Computed values

[r2SCAN + spin-orbit coupling] AgCuS [Cmcm], n-type carriers (remark: The undoped crystal's own electrons and holes change the coefficient by 10 μV/K or more up to 10¹⁹ per cm³ at 600 K and up to 10¹⁹ at 900 K, and the second set's often at heavier doping and lower temperature too. Those values hang on the gap, and on giving electrons and holes the same relaxation time. r2SCAN usually makes a gap too narrow. HSE06 gives these bands a gap of 1.04 eV): Seebeck coefficient at 900 K (doping 1e+19 per cm³) = -228 μV/K, Seebeck coefficient at 900 K (doping 1e+20 per cm³) = -311 μV/K, Seebeck coefficient at 900 K (doping 1e+21 per cm³) = -133 μV/K
[DFT (r2SCAN)] WIr2Zn2 [Cmmm]: interband ε2 (0.5 eV) = 32, interband ε2 (0.75 eV) = 24, interband ε2 (1 eV) = 22, interband ε2 (1.25 eV) = 30, interband ε2 (1.5 eV) = 34, interband ε2 (2 eV) = 28
[DFT (r2SCAN)] Pd6Cu5Ag [Cmmm]: interband ε2 (0.5 eV) = 16, interband ε2 (0.75 eV) = 25, interband ε2 (1 eV) = 24, interband ε2 (1.25 eV) = 24, interband ε2 (1.5 eV) = 22, interband ε2 (2 eV) = 15
[DFT (r2SCAN)] Li4Tb3SbS8 [R-3m]: electron mass (in the ab plane) = 0.56 m_e, electron mass (along c) = 0.66 m_e
[DFT (r2SCAN)] Ca2Cu3 [Cmce]: plasma frequency = 4.53 eV, rms Fermi velocity = 5.74 ×10⁵ m/s, resistivity times mean free path = 14.7 ×10⁻¹⁶ Ω m², lowest plasma frequency = 3.31 eV, highest plasma frequency = 5.30 eV, resistivity times mean free path along best axis = 11.5 ×10⁻¹⁶ Ω m²
[DFT (r2SCAN)] RbH2PO4 [I-42d]: formation energy = -1.95 eV per atom; vs expt.: formation enthalpy -1562.9 kJ/mol (298 K)
[DFT (r2SCAN)] Hf5GaSb3 [P63/mcm]: mean on site force constant (Hf) = 158 N/m, mean on site force constant (Ga) = 167 N/m, mean on site force constant (Sb) = 159 N/m
[DFT (r2SCAN)] Zr6Pd5Cu [P-1]: volume = 18.5 Å³ per atom
[DFT (r2SCAN)] CsRuInH6 [P312]: field gradient Vzz (H) = 1.10 ×10²¹ V/m², field gradient's asymmetry (H) = 0.23, quadrupole coupling size (H) = 0.076 MHz, highest NQR line (H) = 0.062 MHz
[r2SCAN+rVV10 shifted to the HSE06 gap] Cs2LiLuBi2 [Ibam]: refractive index at long wavelengths = 2.67, electronic permittivity = 7.11, refractive index at 589 nm = 3.46, birefringence at long wavelengths = 0.168, birefringence at 589 nm = 0.935, onset of direct absorption at 1 per μm = 2.10 eV
[DFT (r2SCAN)] Tl2BaIrO6 [Pmn21]: calculated band gap = 0.00 eV
[r2SCAN with HSE06 band edges] scheelite-type CaMoO4 [I41/a], La on Ca's site (remark: further charges may be stable): transition level above valence band (+1/0) = 3.78 eV, transition level below conduction band (+1/0) = 1.10 eV
[WC] ZrTiSi [P4/nmm]: density of states within about 0.2 eV of the Fermi level = 0.853 states/eV per atom
[r2SCAN shifted to the HSE06 gap] NaYSi2O6 [P21/c]: refractive index at 589 nm (at 6° from c) = 1.62, refractive index at 589 nm (along b) = 1.62, refractive index at 589 nm (nearly perpendicular to the bc plane) = 1.64
[r2SCAN + spin-orbit coupling] half-Heusler HfRhSb (remark: The undoped crystal's own electrons and holes change the coefficient by 10 μV/K or more up to 10¹⁸ per cm³ at 900 K, and the second set's often at heavier doping and lower temperature too. Those values hang on the gap, and on giving electrons and holes the same relaxation time. HSE06 gives these bands a gap of 1.44 eV): undoped carriers of each sign (600 K) = 1.9e+15 per cm³, undoped carriers of each sign (900 K) = 1.8e+17 per cm³
[DFT (PBEsol)] CaTiPt6 [P4/mmm]: formation energy = -0.74 eV per atom
[DFT (r2SCAN)] ZnAlPS [R3m]: mean phonon frequency (Zn) = 144 cm-1, mean phonon frequency (Al) = 321 cm-1, mean phonon frequency (P) = 313 cm-1, mean phonon frequency (S) = 268 cm-1
[WC] CdZn3SeTe3 [R3m], at p = 8 GPa: volume = 25.4 Å³ per atom
[MACE-MPA-0 (machine-learned potential)] Hg4ZnSSe4 [R3m]: formation energy = -0.28 eV per atom
[r2SCAN with HSE06 band edges] beta-Si3N4 [P63/m], Cd on Si's site, in the growth that favours it most: formation energy with Fermi level at valence band top (charge -1) = 8.29 eV, formation energy with Fermi level at valence band top (charge -2) = 9.96 eV
[vdW-DF-cx] BaFe2P2O8 [R-3]: calculated gap between filled and empty levels = 0.000 eV
[hybrid DFT (HSE06)] Ag2ZnSiS4 [Pmn21], vacancy on the Ag sublattice (V_Ag) (remark: further charges may be stable): transition level above valence band (+1/-1) = 0.16 eV, transition level below conduction band (+1/-1) = 2.38 eV
[r2SCAN+rVV10] Ag2HgSnTeS3 [Cm]: mean phonon frequency (Ag) = 70 cm-1, mean phonon frequency (Hg) = 55 cm-1, mean phonon frequency (Sn) = 137 cm-1, mean phonon frequency (Te) = 108 cm-1, mean phonon frequency (S) = 237 cm-1
[DFT (r2SCAN)] TaRhIrAl [I-4m2]: permittivity at 633 nm (ε1) = 14, permittivity at 633 nm (ε2) = 19
[DFT (r2SCAN)] Ta3MoCr8 [P3m1]: reflectance (450 nm) = 64 %, reflectance (550 nm) = 61 %, reflectance (633 nm) = 60 %, reflectance (650 nm) = 60 %
[r2SCAN+U] DyCrO3 [Pnma], at 300 K: frequency below which heat is carried (50%) = 65 cm-1, frequency below which heat is carried (90%) = 238 cm-1
[DFT (r2SCAN)] MoRu4Ga3 [I4/mmm]: field gradient Vzz (Mo) = -0.32 ×10²¹ V/m², field gradient's asymmetry (Mo) = 0.00, quadrupole coupling size (Mo) = 0.169 MHz, highest NQR line (Mo) = 0.051 MHz, field gradient Vzz (Ru) = 2.43 ×10²¹ V/m², field gradient's asymmetry (Ru) = 0.73
[hybrid DFT (HSE06)] (20-1)-oriented Al2Te5 surface [C2/m], Te termination above Te and Al, from the bulk band edges: surface ionization energy = 5.12 eV
[hybrid DFT (HSE06)] Cu2MoO5 [C2/m]: sizes of the largest moments within atomic spheres (Cu) = 0.74 μB, sizes of the largest moments within atomic spheres (O) = 0.17 μB
[DFT (r2SCAN)] Hf3Co6Si2 [Im-3m]: field gradient Vzz (Hf) = 3.18 ×10²¹ V/m², field gradient's asymmetry (Hf) = 0.00, quadrupole coupling size (Hf) = 259 MHz, highest NQR line (Hf) = 55.4 MHz, field gradient Vzz (Co) = -2.27 ×10²¹ V/m², field gradient's asymmetry (Co) = 1
[DFT (r2SCAN)] ZrNb4S8 [P63/mmc]: states at the Fermi level = 0.050 per eV per atom
[PBE0] argutite (GeO2), N-vacancy pair (N_O–V_O): binding energy (positive if they attract) (N_O(0) + v_O(+2) → N_O–v_O(+2)) = 0.43 eV, binding energy (positive if they attract) (N_O(-1) + v_O(+2) → N_O–v_O(+1)) = 1.42 eV, binding energy (positive if they attract) (N_O(-1) + v_O(0) → N_O–v_O(-1)) = 0.39 eV